DFT results

tetragonal ZnHgPt (space group I4mm, no. 107); G₀W₀@r²SCAN; G0W0 quasiparticle lifetime of electrons 2 eV above the Fermi level: 13.1 fs; G₀W₀ IMFP for 2 eV electrons: 14.1 nm; G₀W₀ IMFP for 5 eV electrons: 3.5 nm; inelastic lifetime τ of 2 eV holes in the G0W0 approximation: 11.1 fs; hot-hole inelastic mean free path λ_h at 2 eV from one-shot GW: 3.7 nm
hexagonal LuTe (space group P63/mmc, no. 194); G₀W₀@r²SCAN; G0W0 quasiparticle lifetime of electrons 2 eV above the Fermi level: 3.4 fs; G₀W₀ IMFP for 2 eV electrons: 1.8 nm; G₀W₀ IMFP for 5 eV electrons: 0.5 nm